We ran r2SCAN-L on trigonal TaSi4C4Sn in P3m1 and found that its unit cell volume (Z = 1) is 129.4 Å³.

When tetragonal Pb2ZrHfO6 in P4mm is calculated with LDA, the cell volume (10 atoms) is 138.4 Å³.